non-crystalline O0.5714In0.1429Ga0.1429Zn0.1429, S_{O}, mean over sites by r2SCAN meta-GGA (remark: the same calculation in HSE06 failed its lab check; a learned potential made the glass; only 1 of 6 sites gave a value) => acceptor ionization energy (0/-) 2.65 eV
La5Rh2Ga [I4/mcm] by r2SCAN meta-GGA => net magnetic moment μ 0.2 μB per atom
Sc11Nb3O24 [No. 1], Nb_{Sc}, site 1a at 0.18 0.36 0.88 by r2SCAN with HSE06 band edges (remark: further charges may be stable) => unpaired-spin count for q = +2 0.00, unpaired-spin count for q = +1 1
ScWN3 [No. 161] by SevenNet-0 (machine-learned potential) => lowest zone-center optical phonon frequency (negative if imaginary) 104.5 cm^-1
YScTeS [No. 160] by r2SCAN meta-GGA => plasma frequency ω_p 1.15 eV, rms Fermi velocity ⟨v_F²⟩^(1/2) 3.07 ×10⁵ m/s, ρ·λ 122 ×10⁻¹⁶ Ω m², minimum plasma frequency 0.85 eV, largest principal value of ω_p 1.27 eV, product of resistivity and electron mean free path along the most favourable axis 103 ×10⁻¹⁶ Ω m²
RbCd2F5 [No. 71] by HSE06 hybrid DFT => calculated electronic band gap 5.5 eV
amorphous Ge50Te30Se20 by r2SCAN+rVV10 (remark: a learned potential made the glass; this method failed its lab check; its conductivities tend to be low) => thermal conductivity (Allen-Feldman, 300 K) 0.187 W m-1 K-1, thermal diffusivity at room temperature 0.134 mm²/s
C4H5AgN4S2 [No. 2], conduction-band electrons by r2SCAN + spin-orbit coupling => S (300 K, doping 1e+18 cm⁻³) -675 uV/K, S (300 K, doping 1e+19 cm⁻³) -477 uV/K, S (300 K, doping 1e+20 cm⁻³) -279 uV/K, S (300 K, doping 1e+21 cm⁻³) -87 uV/K